Simulation summary

Formula & Space group & Case & Method & Remark & Result \\
\hline
rhombohedral AgTaO$_{3}$ & R$\bar{3}$c, rhombohedral & vanadium substituting for tantalum & DD-RSH-CAM & further charges may be stable & transition level ε(3+/2+) measured from the VBM 0.66 eV; transition level ε(3+/2+) measured down from the CBM 3.58 eV; transition level ε(-/2-) measured from the VBM 2.11 eV; transition level ε(-/2-) measured down from the CBM 2.13 eV \\
Ru & P63/mmc & Ti migration by the vacancy mechanism, hcp, on Ru's site, paired with a vacancy of Ru & r²SCAN & - & three-dimensional migration energy 2.27 eV; maximum E$_{saddle}$ among steps that move the dopant 0.68 eV; activation energy for diffusion 5.05 eV; single-vacancy formation energy 2.89 eV; solute-vacancy binding energy (positive = attractive) 0.11 eV \\
hexagonal NbAs & P6$_{3}$/mmc, hexagonal & - & r²SCAN & - & real part of the relative permittivity at 633 nm -1.7; ε$_{2}$ at 633 nm 19 \\
hexagonal MgNi$_{6}$Sn & P$\bar{6}$m2, hexagonal & - & r²SCAN & - & Ni 3d contribution to N(E$_{F}$) in states per eV per Ni atom 0.79; Sn 5s contribution to N(E$_{F}$) in states per eV per Sn atom 0.033; Sn 5p contribution to N(E$_{F}$) in states per eV per Sn atom 0.19 \\
monoclinic K$_{3}$TlPa$_{2}$Te$_{6}$ & C2/m, monoclinic & - & r²SCAN+rVV10 & - & Pa–Te nearest-neighbor distance 2.93 Å; Tl–Te nearest-neighbor distance 3.37 Å; K–Te nearest-neighbor distance 3.39 Å \\
orthorhombic Mn$_{6}$CoRu & Cmmm, orthorhombic & - & r²SCAN & - & principal component of the electric field gradient at the cobalt site -1.06 ×10²¹ V/m²; Co-site field-gradient asymmetry parameter 0.35; magnitude of C$_{Q}$(Co) 10.7 MHz; position of the highest-frequency peak in the cobalt NQR spectrum 2.27 MHz; principal component of the electric field gradient at the ruthenium site 0.79 ×10²¹ V/m²; Ru-site field-gradient asymmetry parameter 0.04 \\
Ca3Pd2Si4 & C2/m & - & r²SCAN & - & average partial charge on calcium by Bader partitioning 1.37 e; average partial charge on palladium by Bader partitioning -1.02 e; average partial charge on silicon by Bader partitioning -0.52 e \\
wurtzite GaN & - & magnesium–zinc complex (Mg$_{\mathrm{Ga}}$–Zn$_{\mathrm{Ga}}$) & r²SCAN & - & lowest energy found relative to the nearest-neighbour configuration for defects 4.5 Å apart in charge state -2 -0.20 eV \\
Ag2AuPS4 & Fmm2 & - & r²SCAN with spin–orbit coupling & - & electrical conductivity per relaxation time σ/τ of the undoped material at 900 K 0.0016 ×10¹⁸ per Ω m s \\
monoclinic Sr$_{3}$Ag$_{4}$Si$_{2}$ & C2/m, monoclinic & - & r²SCAN & - & mean atoms-in-molecules (AIM) basin volume for Sr 20.2 Å^3; mean atoms-in-molecules (AIM) basin volume for Ag 28.5 Å^3; mean atoms-in-molecules (AIM) basin volume for Si 28.7 Å^3 \\
rhombohedral Nb$_{2}$V$_{3}$Cr & R$\bar{3}$m, rhombohedral & - & r²SCAN & - & V–Cr nearest-neighbor distance 2.48 Å; Nb–V nearest-neighbor distance 2.90 Å \\
orthorhombic Rb$_{2}$PbO$_{3}$ & Pnma, orthorhombic & oxygen vacancy, 8d: 0.01, 0.12, 0.73 & r²SCAN with HSE06 band edges & further charges may be stable & E$_{ZPL}$ (electron capture, initial charge +2) 1.41 eV; E$_{rel}$ (e⁻ capture at q = +2) 0.73 eV; mean phonon energy of the q → q − 1 electron-capture transition with q = +2 35 meV; classical ΔE$_{b}$ for nonradiative electron capture at charge +2 0.16 eV; free-to-bound emission peak (radiative electron capture, initial q = +2) 0.69 eV; luminescence band width at room temperature for capture of an electron by the defect with charge +2 0.49 eV \\
HfZr2N4 & Cmcm & holes & HSE06 with spin–orbit coupling & - & Seebeck coefficient S at T = 600 K and doping concentration 1e+18 cm⁻³ 603 μV/K; Seebeck coefficient S at T = 600 K and doping concentration 1e+19 cm⁻³ 418 μV/K; Seebeck coefficient S at T = 600 K and doping concentration 1e+20 cm⁻³ 230 μV/K; Seebeck coefficient S at T = 600 K and doping concentration 1e+21 cm⁻³ 83 μV/K \\
BaNi(PO4)2 & P-3 & at 600 K & r²SCAN+U & - & median MFP of heat-carrying phonons 5.7 nm; median group velocity of heat-carrying phonons 3.0 km s⁻¹; median lifetime of heat-carrying phonons 2.4 ps \\
trigonal ZnSnVF$_{6}$ & P$\bar{3}$1c, trigonal & - & r²SCAN+U shifted to the HSE06 gap & - & E$_{onset}$ (direct absorption, α = 1/μm) 3.12 eV; calculated excess of the optical onset over the energy gap 0.42 eV; E$_{onset}$ (direct absorption, α = 10/μm) 5.48 eV; direct-transition absorption coefficient α(589 nm) 0.00 per μm; ideal solar cell efficiency for a 0.5 μm thick absorber with direct absorption only 3.1 % \\
tetragonal NbPt$_{6}$Ga & P4/mmm, tetragonal & - & PET-OMat-S (machine-learned potential) & - & V/N 15.7 A^3/atom \\